DFT results

Cu3Au-type NbIr3 was studied in PET-OMat-S (machine-learned potential), where its cell volume (Z = 1) equals 60.65 Å³.
Within PBE, rhombohedral Na3YI6 (R-3, rhombohedral) is found to have a cell volume (hexagonal axes, Z = 3) of 1226 Å³.
Within PET-OMAD-S (machine-learned potential), InAl3As4 (P-43m) is found to have a cell volume of 192.9 Å³, a number of formula units Z of 1 and a volume per atom of 24.11 Å³.
Within HSE06, Ba2SrTi2O7 (I4/mmm) is found to have a cell volume of 330.0 Å³ and a number of atoms in the cell of 24.
tetragonal AgTlS (P4/nmm, tetragonal) was studied in LDA, where its cell volume equals 128.6 Å³, its number of formula units Z equals 2 and its volume per atom equals 21.44 Å³.
tetragonal NiAuSn4 (P4/mmm, tetragonal) was studied in HISS, where its cell volume equals 133.7 Å³ and its number of atoms in the cell equals 6.
Pd3AgCu2Sn2 (Pm) was studied in r²SCAN, where its cell volume (Z = 1) equals 127.0 Å³.
Within r2SCAN+rVV10, tetragonal In4Sn2SeS (I-4, tetragonal) is found to have a cell volume of 504.8 Å³, a number of formula units Z of 2 and a volume per atom of 31.55 Å³.
Within PET-OMat-S (machine-learned potential), tetragonal NaLiI6O16 (P-4, tetragonal) is found to have a cell volume of 391.6 Å³ and a number of formula units Z of 1.
Within HSE06, rhombohedral Ir4Bi4Se3S (R3, rhombohedral) is found to have a cell volume (hexagonal axes) of 738.0 Å³, a number of formula units Z of 3 and a volume per atom of 20.50 Å³.
Within r2SCAN+rVV10, hexagonal BiAl3Te6 (P6_3/mcm, hexagonal) is found to have a cell volume (20 atoms) of 613.2 Å³.
Within r²SCAN, Cu21Mn3Si3O12(PO4)5 (P1) is found to have a cell volume of 734.1 Å³ and a number of atoms in the cell of 64.
tetragonal WNi2Cu (P4/mmm, tetragonal) was studied in LDA, where its cell volume (Z = 1) equals 46.27 Å³.
Within r²SCAN, MgB8O6 (R-3m) is found to have a cell volume (hexagonal axes) of 407.3 Å³ and a number of formula units Z of 3.
Within LDA, Ge3SSe2Te3 (P3m1) is found to have a cell volume of 210.3 Å³ and a number of atoms in the cell of 9.
rhombohedral Cs2Rb2BeAs2 (R-3m, rhombohedral) was studied in HSE06, where its cell volume (hexagonal axes) equals 870.5 Å³ and its number of atoms in the cell equals 21.